AuGe(PO4)2 [C2/m] by r2SCAN -> energy above hull 82 meV/atom, cohesive energy 4.83 eV/atom, density 5.29 g/cm³, formation energy with spin-orbit coupling -1.766 eV/atom
SnTi2PbO6 [Amm2] by SevenNet-0 (machine-learned potential) (remark: without LO-TO splitting) -> top optical phonon 794 cm-1
Ti2Er2O5S2 [I4/mmm] by HSE06 (remark: 4f levels left out) -> calculated least direct gap 1.82 eV; vs lab value: band gap = 1.94 eV
Hg3CdSe2Te2 [Cmm2] by BEEF-vdW -> volume 35 Å³/atom